{"compound": "Rb5KMo2Se8", "space_group": "P-42m", "method": "DFT-r2SCAN", "net magnetic moment μ [μ_B/atom]": 0.12}
{"compound": "Co₆PtGe₄ (cobalt platinum germanide)", "space_group": "P3m1", "system": "+1.5% biaxial strain in the (0001) plane", "method": "DFT-PBEsol", "net magnetic moment μ [μ_B/atom]": 0.33}
{"compound": "V-Pd compound VPd₃", "space_group": "P6₃/mmc", "method": "DFT (LDA)", "net magnetic moment μ [μ_B/atom]": 0.00}
{"compound": "FeBaTeO₆", "space_group": "P312", "method": "DFT-PBEsol", "net magnetic moment μ [μ_B/atom]": 0.22}
{"compound": "InTi3N5", "space_group": "Cmcm", "method": "DFT-r2SCAN", "net magnetic moment μ [μ_B/atom]": 0.00}
{"compound": "CrHgO₂ (chromium mercury oxide)", "space_group": "R3̄m", "system": "spins parallel", "method": "mBEEF", "net magnetic moment μ [μ_B/atom]": 0.60}
{"compound": "FeTiO₃ (iron titanium oxide)", "space_group": "Cc", "method": "r2SCAN+U", "net magnetic moment μ [μ_B/atom]": 0.00}
{"compound": "moganite-type AlPO4", "space_group": "P2/c", "method": "DFT-r2SCAN", "net magnetic moment μ [μ_B/atom]": 0.00}
{"compound": "NaNiIrF₆ (sodium nickel iridium fluoride)", "space_group": "P3̄1c", "method": "r2SCAN+U", "net magnetic moment μ [μ_B/atom]": 0.22}
{"compound": "MgCu₂SiS₄", "space_group": "I4̄2m", "method": "r2SCAN+rVV10", "net magnetic moment μ [μ_B/atom]": 0.00}
{"compound": "(NH₄)₂Mn(H₂P₂O₇)₂·2H₂O", "space_group": "P1̄", "method": "r2SCAN+U+rVV10", "net magnetic moment μ [μ_B/atom]": 0.13}
{"compound": "Mn-Fe-Co-Pd compound Mn₂Fe₃Co₄Pd₉", "space_group": "P4/mmm", "method": "DFT-r2SCAN", "remark": "the magnetic order is undecided", "net magnetic moment μ [μ_B/atom]": 1.49}
{"compound": "Mn₂O₃ (manganese oxide)", "space_group": "R3̄", "method": "r2SCAN+U", "net magnetic moment μ [μ_B/atom]": 1.47}
{"compound": "Co₂NiCu₃As₃ (cobalt nickel copper arsenide)", "space_group": "Amm2", "method": "r2SCAN+rVV10", "net magnetic moment μ [μ_B/atom]": 0.00}
{"compound": "SnReS₄ (tin rhenium sulfide)", "space_group": "C2/m", "system": "at 4 GPa", "method": "LDA+SOC", "net magnetic moment μ [μ_B/atom]": 0.00}
{"compound": "spinel ZnIn2O4", "space_group": "Fd-3m", "method": "DFT-r2SCAN", "net magnetic moment μ [μ_B/atom]": 0.00}